When Cs6Au2OCl2 (C2/m) is calculated with r2SCAN+rVV10, the average net Bader charge per Cs atom is 0.79 e, the average net Bader charge per Au atom is -0.80 e, the average net Bader charge per O atom is -1.44 e and the average net Bader charge per Cl atom is -0.85 e.

We ran DFT (r2SCAN) on tetragonal Pd14GaSn (P4/mmm) and found that its unscreened intraband plasma energy is 4.73 eV, its lowest unscreened intraband plasma energy over electric-field directions is 4.45 eV, its quasi-static Q_LSPR (−ε_1/ε_2) at 633 nm is 0.64, its fraction of incident sunlight absorbed by an opaque specimen is 31 %, its visible light transmission (VLT) through a 10 nm film is 25 % and its hyperbolic spectral bandwidth Δ(ħω) is 0.00 eV.